Simulation summary

We ran r2SCAN on TiNiRhGa [I-4m2] and found that its unscreened free-carrier plasma energy ħω_p is 2.09 eV, its smallest principal value of unscreened ħω_p is 1.64 eV, its energy of the lowest-lying plasmon is 15.31 eV, its opaque-surface solar absorptance α_sol is 45 %, its daylight transmission at 10 nm thickness is 15 % and its width of the energy range where the principal components of Re ε differ in sign is 0.00 eV.

When VW2MnB4 [Pmm2] is calculated with r2SCAN, the unscreened free-carrier plasma energy ħω_p is 4.32 eV, the smallest principal value of unscreened ħω_p is 3.85 eV, the opaque-surface solar absorptance α_sol is 41 %, the daylight transmission at 10 nm thickness is 21 %, the width of the energy range where the principal components of Re ε differ in sign is 0.00 eV and the average imaginary part of the interband relative permittivity (800–2500 nm) is 40.

We ran r2SCAN on EuNi2B2C [I4/mmm] and found that its unscreened free-carrier plasma energy ħω_p is 3.16 eV, its energy of the lowest-lying plasmon is 15.68 eV, its opaque-surface solar absorptance α_sol is 45 %, its daylight transmission at 10 nm thickness is 25 % and its average imaginary part of the interband relative permittivity (800–2500 nm) is 30.

We ran r2SCAN on Y2RhIn8 [P4/mmm] and found that its unscreened free-carrier plasma energy ħω_p is 4.85 eV, its smallest principal value of unscreened ħω_p is 3.55 eV, its energy of the lowest-lying plasmon is 12.21 eV, its LSPR quality factor −ε′/ε″ (λ = 633 nm) is 0.19, its opaque-surface solar absorptance α_sol is 34 % and its daylight transmission at 10 nm thickness is 16 %.

When MoSi2-type Ti2Zn is calculated with r2SCAN, the unscreened free-carrier plasma energy ħω_p is 3.85 eV, the smallest principal value of unscreened ħω_p is 3.46 eV, the energy of the lowest-lying plasmon is 15.86 eV, the opaque-surface solar absorptance α_sol is 44 %, the daylight transmission at 10 nm thickness is 19 % and the width of the energy range where the principal components of Re ε differ in sign is 0.00 eV.

We ran r2SCAN on LaScMgIn [F-43m] and found that its unscreened free-carrier plasma energy ħω_p is 2.51 eV, its energy of the lowest-lying plasmon is 11.61 eV, its LSPR quality factor −ε′/ε″ (λ = 633 nm) is 0.07, its opaque-surface solar absorptance α_sol is 44 %, its daylight transmission at 10 nm thickness is 24 % and its average imaginary part of the interband relative permittivity (800–2500 nm) is 30.

When LaCu2As2O4Se2 [C2/m] is calculated with r2SCAN, the unscreened free-carrier plasma energy ħω_p is 1.72 eV, the smallest principal value of unscreened ħω_p is 0.09 eV, the energy of the lowest-lying plasmon is 0.89 eV, the width of the transparent region above the plasmon frequency is 0.84 eV and the opaque-surface solar absorptance α_sol is 74 %.

We ran r2SCAN on LaCu4As3 [P4/mmm] and found that its unscreened free-carrier plasma energy ħω_p is 4.21 eV, its smallest principal value of unscreened ħω_p is 3.98 eV, its energy of the lowest-lying plasmon is 14.99 eV, its LSPR quality factor −ε′/ε″ (λ = 633 nm) is 0.13, its opaque-surface solar absorptance α_sol is 46 % and its daylight transmission at 10 nm thickness is 43 %.

We ran r2SCAN on Ba2Sn3 [Cmce] and found that its unscreened free-carrier plasma energy ħω_p is 3.14 eV, its smallest principal value of unscreened ħω_p is 1.49 eV, its energy of the lowest-lying plasmon is 10.48 eV, its opaque-surface solar absorptance α_sol is 45 %, its daylight transmission at 10 nm thickness is 27 % and its width of the energy range where the principal components of Re ε differ in sign is 0.00 eV.

We ran r2SCAN on La9Co2In3 [P-3m1] and found that its unscreened free-carrier plasma energy ħω_p is 2.21 eV, its energy of the lowest-lying plasmon is 10.61 eV, its LSPR quality factor −ε′/ε″ (λ = 633 nm) is 0.05, its opaque-surface solar absorptance α_sol is 42 %, its daylight transmission at 10 nm thickness is 25 % and its width of the energy range where the principal components of Re ε differ in sign is 0.00 eV.

When HfPd6Zn [P4/mmm] is calculated with r2SCAN, the unscreened free-carrier plasma energy ħω_p is 4.23 eV, the smallest principal value of unscreened ħω_p is 4.10 eV, the energy of the lowest-lying plasmon is 9.87 eV, the opaque-surface solar absorptance α_sol is 43 %, the daylight transmission at 10 nm thickness is 15 % and the width of the energy range where the principal components of Re ε differ in sign is 0.00 eV.

We ran r2SCAN on La3Pd2Zn2Si4 [Immm] and found that its unscreened free-carrier plasma energy ħω_p is 2.70 eV, its smallest principal value of unscreened ħω_p is 2.07 eV, its energy of the lowest-lying plasmon is 13.74 eV, its opaque-surface solar absorptance α_sol is 49 %, its daylight transmission at 10 nm thickness is 24 % and its width of the energy range where the principal components of Re ε differ in sign is 0.00 eV.

When Cu5Zn4 [I4/mmm] is calculated with r2SCAN, the unscreened free-carrier plasma energy ħω_p is 9.44 eV, the energy of the lowest-lying plasmon is 11.80 eV, the LSPR quality factor −ε′/ε″ (λ = 633 nm) is 4.2, the opaque-surface solar absorptance α_sol is 17 %, the daylight transmission at 10 nm thickness is 43 % and the width of the energy range where the principal components of Re ε differ in sign is 0.00 eV.

We ran r2SCAN on Sc3MnRh4 [R-3m] and found that its unscreened free-carrier plasma energy ħω_p is 4.23 eV, its smallest principal value of unscreened ħω_p is 4.14 eV, its energy of the lowest-lying plasmon is 10.39 eV, its LSPR quality factor −ε′/ε″ (λ = 633 nm) is 0.37, its opaque-surface solar absorptance α_sol is 42 % and its daylight transmission at 10 nm thickness is 35 %.

We ran r2SCAN on Cu8Au2Ge [C2/m] and found that its unscreened free-carrier plasma energy ħω_p is 5.83 eV, its smallest principal value of unscreened ħω_p is 5.11 eV, its LSPR quality factor −ε′/ε″ (λ = 633 nm) is 0.87, its opaque-surface solar absorptance α_sol is 26 %, its daylight transmission at 10 nm thickness is 29 % and its width of the energy range where the principal components of Re ε differ in sign is 0.00 eV.

We ran r2SCAN on Zr4SiAs [P4/mcc] and found that its unscreened free-carrier plasma energy ħω_p is 3.35 eV, its smallest principal value of unscreened ħω_p is 1.95 eV, its energy of the lowest-lying plasmon is 17.80 eV, its opaque-surface solar absorptance α_sol is 44 %, its daylight transmission at 10 nm thickness is 24 % and its width of the energy range where the principal components of Re ε differ in sign is 0.00 eV.